Calculated properties

Formula & Symmetry & Case & Functional & Remark & Result & measured \\
\hline
CaSn5Se6 & C2/m & - & HSE06 with spin–orbit coupling & - & undoped conductivity-to-relaxation-time ratio in the third most conductive principal direction at 300 K 0.00063 ×10¹⁸ per Ω m s; undoped conductivity-to-relaxation-time ratio in the third most conductive principal direction at 600 K 0.076 ×10¹⁸ per Ω m s; undoped conductivity-to-relaxation-time ratio in the third most conductive principal direction at 900 K 0.57 ×10¹⁸ per Ω m s & - \\
Sr$_3$Sc$_2$O$_5$S & No. 123 & - & N12 & - & lowest Γ-point phonon frequency excluding acoustic modes (imaginary reported as negative) 18.17 cm^-1; ⟨ε$_∞$⟩ 4.493; isotropically averaged refractive index n(λ → ∞) 2.120; optical birefringence (extraordinary minus ordinary) -0.009 & - \\
Na$_3$Sn$_2$ClF$_6$ & No. 167 & tin on the sodium site (SnNa), 6b site (0, 0, 0), under growth conditions most favorable to the defect & r²SCAN with HSE06 band edges & further charges may be stable & formation energy for E$_F$ in the middle of the band gap 1.18 eV & - \\
YSc$_2$Ni$_4$Ge$_4$ & No. 71 & - & r²SCAN & - & maximum ρλ over the transport axes 39.8 ×10⁻¹⁶ Ω m² & - \\
HfFe$_3$Zn$_9$ & No. 12 & - & r²SCAN & - & magnitude of m$_s$(Fe) with SOC 2.63 μB; total m$_s$ (with SOC) 2.45 μB per formula unit & - \\
Sc$_2$Cu$_2$Zn$_3$ & No. 12 & - & r²SCAN & - & optical reflectivity R at 450 nm 51 %; optical reflectivity R at 550 nm 57 %; optical reflectivity R at 633 nm 60 %; optical reflectivity R at 650 nm 61 % & - \\
RbKSiSe$_2$S & No. 12 & - & r²SCAN with spin–orbit coupling & - & hole-band spin splitting 0.00 meV; spin-splitting coefficient α$_{VB}$ 0.00 eV Å; conduction band spin-splitting energy 0.00 meV; spin-splitting parameter α of the conduction band 0.00 eV Å & - \\
(310)-oriented MnAl$_{12}$ surface & No. 204 & outermost layer Al, subsurface 2 Al & r²SCAN & - & out-of-plane displacement of outer aluminum atoms (positive away from the slab centre) -0.12 Å & - \\
Sr$_2$RuRh$_3$Si$_4$ & No. 115 & - & r²SCAN & - & stiffness matrix element C$_{11}$ 226 GPa; stiffness matrix element C$_{12}$ 95.9 GPa; stiffness matrix element C$_{13}$ 47.7 GPa; stiffness matrix element C$_{33}$ 86.9 GPa; stiffness matrix element C$_{44}$ 75.2 GPa; stiffness matrix element C$_{66}$ 114 GPa & - \\
P-4m2 HgCdTe2(100) [zincblende (110)] on I41/amd TbVO4(100) & - & - & r²SCAN+rVV10 with HSE06 band edges & 4f levels left out & barrier height for holes going from HgCdTe$_2$ to TbVO$_4$ 3.62 eV; barrier height for electrons going from TbVO$_4$ to HgCdTe$_2$ -0.403 eV & - \\
HfZrIr4Ga2 & Cmmm & - & SCAN & - & electronic DOS in a window of about ±0.4 eV centered on the Fermi energy 0.227 states/eV per atom & - \\
CaMg$_3$(CO$_3$)$_4$ & No. 155 & vacant calcium site (VCa) & HSE & further charges may be stable & (−/2−) defect level above the top of the valence band 1.32 eV; (−/2−) defect level below the bottom of the conduction band 5.71 eV & - \\
Ni$_2$MoO$_6$ & No. 182 & - & r²SCAN+U & - & ΔE$_f$ -1.1 eV/atom & - \\
InBr$_3$ & No. 148 & - & r²SCAN+rVV10 & - & monolayer thickness between outermost atomic centers 3.11 Å; strain ε of the layer when freed from the bulk 0.2 %; repeat distance per layer in the bulk 6.30 Å; shortest interlayer contact distance d$_{min}$ 3.89 Å & - \\
Fe$_2$Rh & No. 63 & - & r²SCAN & - & imaginary dielectric function ε$_2$ (interband only) at 0.5 eV 38; imaginary dielectric function ε$_2$ (interband only) at 0.75 eV 28; imaginary dielectric function ε$_2$ (interband only) at 1 eV 25; imaginary dielectric function ε$_2$ (interband only) at 1.25 eV 24; imaginary dielectric function ε$_2$ (interband only) at 1.5 eV 24; imaginary dielectric function ε$_2$ (interband only) at 2 eV 23 & - \\
Hf4Nb2C3N3 & P2/m & neutral C interstitial, 24-atom cell & GGA-PBEsol & - & electronic DOS in a window of about ±0.4 eV centered on the Fermi energy 0.284 states/eV per atom & - \\
LuGa3 & Pm-3m & - & r²SCAN & - & absorption cross section per unit volume of a small sphere in water from 400 to 700 nm 9.0 μm²/μm³; absorption cross section per unit volume of a small sphere in water from 700 to 1350 nm 3.6 μm²/μm³ & - \\
Fm-3m LiF(100) on I41/amd TiO2(112) & - & - & r²SCAN+rVV10 & - & separation work 0.397 J m-2; shortest interatomic distance across the interface 1.93 Å; interface dipole -1.41 eV & - \\
Zr$_4$NbC$_5$ & No. 139 & - & r²SCAN & - & incompressibility 245 GPa & - \\
Ga$_4$P$_2$AsSb & No. 115 & - & LDA & - & average volume per atom 22 Å^3/atom & - \\
ZnCdSSe & Cm & at 1.5 GPa & Stillinger-Weber (force field) & - & average volume per atom 23 Å^3/atom & - \\
orthorhombic CoAsS(010)/monoclinic InGa$_3$N$_4$(010) [wurtzite (11-20)] interface & - & - & r²SCAN+rVV10 with HSE06 band edges & - & barrier height for holes going from CoAsS to InGa$_3$N$_4$ 0.40 eV; barrier height for electrons going from InGa$_3$N$_4$ to CoAsS 0.00 eV & - \\
LaRh$_2$Zn$_4$ & No. 136 & - & r²SCAN & - & temperature coefficient of resistivity at 300 K 0.35 % per K; volume resistivity at 77 K 4.1 uOhm cm; 300 K resistivity of a 8 nm line along the most conductive of the three axes 25 uOhm cm; current-weighted average electron MFP ⟨ℓ⟩ at 300 K 8.0 nm; Drude relaxation time at 300 K 11 fs; electronic contribution to the thermal conductivity at 300 K (Wiedemann–Franz law) 36 W m-1 K-1 & - \\
InNb3S6 & P63/mcm & - & r²SCAN & - & plasma frequency 2.23 eV; √⟨v_F²⟩ 3.25 ×10⁵ m/s; figure of merit ρ$_{0λ}$ 33.7 ×10⁻¹⁶ Ω m²; lowest Drude plasma frequency 2.19 eV; ħω_p (max) 2.32 eV; ρλ product along the best axis 31.0 ×10⁻¹⁶ Ω m² & - \\
MnFe$_2$Ni & No. 139 & - & GGA-PBEsol & doubtful & lowest Γ-point phonon frequency excluding acoustic modes (imaginary reported as negative) 198.0 cm^-1 & - \\
Ga$_3$Al$_2$BP$_6$ & No. 156 & - & BEEF-vdW & - & elastic tensor component C$_{13}$ 39.86 GPa; elastic tensor component C$_{33}$ 191.5 GPa; elastic tensor component C$_{44}$ 48.60 GPa; Poisson's ratio ν$_H$ in the Hill approximation 0.243; empirically estimated Vickers hardness 7.961 GPa; longitudinal sound velocity v$_l$ (polycrystalline) 6.891 km s⁻¹ & - \\
La$_2$TeS$_2$ & No. 164 & holes & HSE06 with spin–orbit coupling & - & Seebeck coefficient at 600 K and a carrier concentration of 1e+18 cm⁻³ 618 μV K⁻¹; Seebeck coefficient at 600 K and a carrier concentration of 1e+19 cm⁻³ 422 μV K⁻¹; Seebeck coefficient at 600 K and a carrier concentration of 1e+20 cm⁻³ 245 μV K⁻¹; Seebeck coefficient at 600 K and a carrier concentration of 1e+21 cm⁻³ 107 μV K⁻¹ & - \\
BiFe$_2$InO$_6$ & No. 146 & - & r²SCAN+U and HSE06 & - & centre of the most intense infrared absorption band 282 cm^-1; I$_{IR}$ of the strongest band 3866 km/mol; total IR intensity 10840 km/mol; highest polar LO phonon frequency 657 cm^-1 & - \\
GdMoC2 & Pnma & - & r²SCAN & - & Bader volume averaged over Gd sites 14.7 Å³; Bader volume averaged over Mo sites 12.6 Å³; Bader volume averaged over C sites 12.9 Å³ & - \\
Ag$_2$ScInS$_4$ & No. 82 & 1/1 superlattice & HLE17 & - & theoretical band-gap energy 2.2 eV & - \\
NaBO$_2$ & No. 167 & - & vdW-DF2 & - & unit cell dimension a 12.004 Å; lattice parameter c 6.510 Å & a = 11.925, c = 6.439 Å (X-ray diffraction) \\
MnFe3Ni2Ge2 & Fmmm & - & PBEsol+DMFT & - & largest persistent d-electron local moment in the paramagnet 3.085 μB; largest unscreened (instantaneous) d-shell local moment 3.343 μB & - \\